A free-standing 2D crystal of graphite (C) [P6_3/mmc, No. 194] (2-layer-thick film) was studied in rev-vdW-DF2, where its cleaving energy equals 0.38 J/m2. Within LDA, a free-standing 2D crystal of alpha-SnO [P4/nmm, No. 129] (3-layer-thick film) is found to have a cleaving energy of 0.49 J/m2. A free-standing 2D crystal of berndtite (SnS2) [P-3m1, No. 164] (2-layer-thick film) was studied in LDA, where its cleaving energy equals 0.17 J/m2. A free-standing 2D crystal of TiSnS4 [C2/m, No. 12] (layer count 1) was studied in PBE+D3(BJ), where its cleaving energy equals 0.39 J/m2. Within PET-OMAD-S+D3(BJ) (machine-learned potential), a free-standing 2D crystal of HfSSe [P3m1, No. 156] (3-layer-thick film) is found to have a cleaving energy of 0.72 J/m2. A free-standing 2D crystal of 1T-SnSe2 (3-layer-thick film) was studied in MACE-MPA-0+D3(BJ) (machine-learned potential), where its cleaving energy equals 0.39 J/m2.